Simulation summary

crystal, space group, case, method, remark, result, lab value
magnetite (Fe₃O₄), -, at 20 GPa, DFT (r2SCAN), without LO-TO splitting, ω_max(Γ) 716 cm-1, "Fe3O4 (inverse spinel, Fd-3m) at ambient pressure: highest zone-centre phonon = 664.9 cm⁻¹ (A1g Raman mode, Raman spectroscopy)"
EuIrAgH₆, "F4̄3m, No. 216", -, DFT (r2SCAN), -, formation energy relative to the convex hull 0.0 meV/atom; cohesive energy 3.32 eV/atom; density ρ 8.09 g/cm3; formation enthalpy with spin-orbit coupling -0.412 eV/atom, -